Calculations on tetragonal Zr2CuAs4 (space group #115) with hybrid DFT (HSE06) yield a cell volume of 129.1 Å³ and a number of atoms in the cell of 7.

Calculations on orthorhombic Nb8Rh (space group #69) with SCAN+rVV10 yield a unit cell volume (Z = 4) of 617.9 Å³.

With CHGNet 0.3.0 (machine-learned potential), we obtain for 2H-copper indium oxide (space group #194) a unit-cell volume (Z = 2) of 113.1 Å³.

With r²SCAN+rVV10, we obtain for cubic Ca12Bi4N3Se (space group #229) a cell volume V (40 atoms) of 1005 Å³ and a volume per atom of 25.12 Å³.

Calculations on monoclinic TaMo2N (space group #12) with DFT (r2SCAN) yield a conventional cell volume of 108.1 Å³, a number of formula units Z of 2 and a volume per atom of 13.51 Å³.

With DFT (r2SCAN), we obtain for TaC (space group F-43m) a volume of the unit cell (Z = 4) of 111.5 Å³ and a volume per atom of 13.93 Å³.

Calculations on cubic Ba2TiTaO6 (space group #225) with hybrid DFT (HSE06) yield a cell volume V (Z = 4) of 525.9 Å³.

With HSEsol, we obtain for orthorhombic barium magnesium fluoride (space group #36) a unit-cell volume (24 atoms) of 341.3 Å³.

With MACE-MPA-0 (machine-learned potential), we obtain for cubic YAgCuSn (space group #216) a cell volume V (Z = 4) of 324.9 Å³.

Calculations on monoclinic Au3Ag5 (space group #6) with SevenNet-l3i5 (machine-learned potential) yield a conventional cell volume of 144.8 Å³, a number of formula units Z of 1 and a volume per atom of 18.10 Å³.

Calculations on orthorhombic TiCu3Al (space group #63) with hybrid DFT (HSE06) yield a conventional cell volume of 264.4 Å³ and a number of atoms in the cell of 20.

Calculations on monoclinic Rb2InScS4 (space group #10) with MACE-MPA-0 (machine-learned potential) yield a unit cell volume of 203.4 Å³ and a number of atoms in the cell of 8.

With MACE-MPA-0 (machine-learned potential), we obtain for rhombohedral CsRb2Na3As2 (space group #166) a unit cell volume (hexagonal axes, 24 atoms) of 973.1 Å³.

With PBEsol+D3(BJ), we obtain for orthorhombic BeCdZnSe3 (space group #44) a cell volume V (12 atoms) of 257.6 Å³.

Calculations on scotlandite (lead(II) sulfite) with hybrid DFT (HSE06) yield a unit cell volume (10 atoms) of 150.1 Å³ and a volume per atom of 15.01 Å³.

Calculations on orthorhombic SrCaNbTiO6 (space group #47) with SevenNet-l3i5 (machine-learned potential) yield a volume of the unit cell of 127.7 Å³ and a number of formula units Z of 1.